Simulation summary

Experiment gives Tl2Te3 (C2/c) a band gap of 0.7 eV. Within HSE06 hybrid DFT, Tl2Te3 (space group Cc) is found to have a computed lowest direct bandgap of 1.23 eV.

The Ca_{Ga}–Ca_{Ga} complex in wurtzite GaN was studied in r2SCAN meta-GGA (remark: the host may rearrange around Ca_Ga–Ca_Ga(+1)), where its trap level E_t − E_v (+/-) equals 0.00 eV.

Hole transport in Sn2BeMgP4 (space group I-4) was studied in HSE06 + SOC, where its peak relaxation-time-normalized power factor at 300 K equals 13 ×10¹⁰ W/(m K² s), its peak relaxation-time-normalized power factor at 600 K equals 43 ×10¹⁰ W/(m K² s) and its peak relaxation-time-normalized power factor at 900 K equals 76 ×10¹⁰ W/(m K² s).

Within r2SCAN meta-GGA, PbLaSbO6 (space group P312) (under 15 GPa) is found to have a computed minimum direct band gap of 3.213 eV.

Within r2SCAN+rVV10, hexagonal NbSe2(0001) grown on tetragonal ZrAl3(001) is found to have a work of separation W_sep of 1.54 J m-2, a shortest interatomic distance across the interface of 2.67 Å and a Φ(NbSe2) − Φ(ZrAl3) of 1.55 eV.

Within r2SCAN with HSE06 band edges, Li_{Mg} in high-pressure clinoenstatite (MgSiO3) (4e site, x = 0, y = 0.73, z = 0.25, in the growth limit that most favours the defect) (remark: further charges may be stable) is found to have a formation energy (E_F = E_g/2) of -0.07 eV.

ZnPdSr2N (space group P2_1/m) was studied in r2SCAN meta-GGA, where its incompressibility equals 50 GPa.

Within r2SCAN+DMFT at 600 K, NiCu2O3 (space group Pmmn) (double counting: following, kelvin: 600) is found to have a minimum of the magnetic-ion character at the VBM and at the CBM (DMFT, 0 if gapless or if the gap is set by a wide band) of 53 %.

Within MACE-MPA-0 (machine-learned potential), VRu2 (space group Immm) (on the lattice of VNi2) is found to have a lowest zone-centre optic mode frequency (negative when imaginary) of 152.9 1/cm.

Within r2SCAN meta-GGA, C_{O} in a-O60In40 (site-mean value, E_F = 0 eV relative to the VBM, reservoirs graphite and molecular O2) (remark: the same calculation in HSE06 failed its lab check; a learned potential made the glass) is found to have a defect formation energy E_f in the -1 charge state of 8.87 eV and a defect formation energy E_f in the -2 charge state of 10.80 eV.

SnAg6F12 (space group R-3) was studied in r2SCAN+rVV10, where its theoretical density equals 5.86 g/cm³, its energy relative to competing phases equals 13 meV atom⁻¹, its cohesive energy per atom equals 3.37 eV/atom and its N(E_F) equals 0.42 per eV per atom.

La_{Hg} in ordered Hg0.5Cd0.5Te (space group Pmn2_1) (at the allowed chemical potentials that minimize its formation energy) was studied in r2SCAN+rVV10 with HSE06 band edges, where its formation energy (E_F = E_g/2) equals 0.89 eV.